First-principles data

Within r²SCAN+rVV10 shifted to the HSE06 gap, monoclinic Sn₂Te₅ (space group C2/m) is found to have a calculated excess of the optical onset over the energy gap of 0.43 eV, a direct optical absorption onset E_onset at 10 μm⁻¹ of 1.23 eV, an α at 589 nm (direct transitions only) of 82 per μm and a maximum theoretical PV efficiency for a 0.5-micrometer-thick absorber (direct absorption only) of 6.8 %. Within r²SCAN+rVV10, monoclinic In₂Ba₃P₄ (space group C2/c) is found to have a √⟨u_a²⟩ of P at 298 K of 0.101 Å, a √⟨u_b²⟩ of P at 298 K of 0.093 Å and a r.m.s. amplitude of thermal vibration of P along the c-axis at T = 298 K of 0.114 Å.